formula & space group & functional & result \\
\hline
rhombohedral CmCoH$_6$ & R-3m, no. 166 & r2SCAN & hole effective mass m$_h$* in the (001) plane 0.40 m0; effective hole mass along the crystallographic c axis 0.35 m0 \\
TcPO5 & C2/c & r2SCAN & effective hole mass along the crystallographic c axis 0.65 m0; b-axis hole effective mass 29 m0; a-axis hole effective mass 30 m0 \\
hambergite (Be$_2$BO$_4$H) & - & r2SCAN & a-axis hole effective mass 2.2 m0; b-axis hole effective mass 3.1 m0; effective hole mass along the crystallographic c axis 7.5 m0 \\
monoclinic MnAg$_4$Y$_3$S$_8$ & C2/m, no. 12 & r2SCAN & hole eff. mass (12° from a) 0.53 m0; b-axis hole effective mass 0.77 m0; hole effective mass m$_h$* at 12° from the (001) normal 0.99 m0 \\
Mg3NiCl8 & R-3m & r2SCAN+U+rVV10 & hole effective mass m$_h$* in the (001) plane 2.2 m0; effective hole mass along the crystallographic c axis 2.3 m0 \\
CdGa4P4S & R3m & r2SCAN & hole effective mass m$_h$* in the (001) plane 0.41 m0; effective hole mass along the crystallographic c axis 4.3 m0 \\
Sr3Ta4O12F2 & R-3m & r2SCAN & hole effective mass m$_h$* in the (001) plane 2.0 m0 \\
rhombohedral Tl$_3$Rb$_3$GeO$_8$ & R-3m, no. 166 & r2SCAN & hole effective mass m$_h$* in the (001) plane 1.6 m0; effective hole mass along the crystallographic c axis 5.0 m0 \\
BaScBSe4 & P21/m & r2SCAN & b-axis hole effective mass 0.28 m0; hole effective mass m$_h$* at 6° from the (001) normal 2.0 m0; hole eff. mass (6° from a) 4.2 m0 \\
CsSiBO4 & Pna21 & r2SCAN & a-axis hole effective mass 2.1 m0; b-axis hole effective mass 4.2 m0; effective hole mass along the crystallographic c axis 13 m0 \\
trigonal K$_3$AcB$_2$O$_6$ & P-3m1, no. 164 & r2SCAN & hole effective mass m$_h$* in the (001) plane 1.8 m0 \\
MnCuTlS2 & I-4m2, #119 & r2SCAN & hole effective mass m$_h$* in the (001) plane 1.1 m0; effective hole mass along the crystallographic c axis 12 m0 \\
rhombohedral BiY$_3$Li$_4$Se$_8$ & R-3m, no. 166 & r2SCAN & hole effective mass m$_h$* in the (001) plane 0.63 m0; effective hole mass along the crystallographic c axis 1.1 m0 \\
monoclinic NpHF$_6$ & C2/m, no. 12 & r2SCAN+rVV10 & hole eff. mass (18° from bc-plane normal) 22 m0 \\
Ra2CuWO6 & I4/mmm & r2SCAN & hole effective mass m$_h$* in the (001) plane 2.5 m0; effective hole mass along the crystallographic c axis 2.9 m0 \\
C10H8Cl2HgN2S2 & C2/c & r2SCAN+rVV10 & hole eff. mass (3° from a) 4.5 m0; b-axis hole effective mass 7.7 m0; hole effective mass m$_h$* at 3° from the (001) normal 19 m0 \\
trigonal VTlAsI$_6$ & P312, no. 149 & r2SCAN+U+rVV10 & hole effective mass m$_h$* in the (001) plane 6.9 m0; effective hole mass along the crystallographic c axis 6.6 m0 \\
triclinic C$_{13}$H$_{13}$O$_5$PW & P-1, no. 2 & r2SCAN+rVV10 & effective mass of holes in a direction inclined at 4° to [1−10] 2.8 m0; effective mass of holes in a direction inclined at 16° to [110] 11 m0; hole effective mass m$_h$* at 6° from the (001) normal 27 m0 \\
monoclinic MnCu$_4$Si$_2$S$_7$ & C2, no. 5 & r2SCAN & hole effective mass m$_h$* at 17° from the (001) normal 0.66 m0; b-axis hole effective mass 1.9 m0; hole eff. mass (17° from a) 9.4 m0 \\
rhombohedral RhAg$_2$KF$_6$ & R-3, no. 148 & r2SCAN & hole effective mass m$_h$* in the (001) plane 9.7 m0; effective hole mass along the crystallographic c axis 14 m0 \\
monoclinic Mo$_2$Mg$_4$O$_9$ & C2/c, no. 15 & r2SCAN+U & hole eff. mass (26° from a) 11 m0; b-axis hole effective mass 14 m0; effective mass of holes in a direction inclined at 6° to [101] 24 m0 \\
monoclinic MoK$_3$F$_7$ & Cm, no. 8 & r2SCAN+U & hole effective mass m$_h$* at 4° from the (001) normal 46 m0; b-axis hole effective mass 49 m0 \\
tetragonal SnSrLi$_2$Se$_4$ & I-42m, no. 121 & r2SCAN+rVV10 & hole effective mass m$_h$* in the (001) plane 0.56 m0; effective hole mass along the crystallographic c axis 1.6 m0 \\
orthorhombic Sn$_2$SrTe$_3$ & Immm, no. 71 & r2SCAN+rVV10 & b-axis hole effective mass 0.083 m0; a-axis hole effective mass 0.25 m0; effective hole mass along the crystallographic c axis 0.38 m0 \\